La3C2 [P-3m1] / r2SCAN+rVV10 / conventional cell volume: 126.9 Å³ / number of atoms in the cell: 5 / volume per atom: 25.38 Å³
TiS2 [No. 164] / PBE+D3(BJ) / conventional cell volume: 53.75 Å³ / number of formula units Z: 1 / volume per atom: 17.92 Å³
Hg12Te7 [Amm2] / DFT (r2SCAN) / conventional cell volume: 1276 Å³ / number of formula units Z: 2
Ge3Si2H2I2 [No. 164] / r2SCAN+D4 / conventional cell volume (Z = 1): 212.8 Å³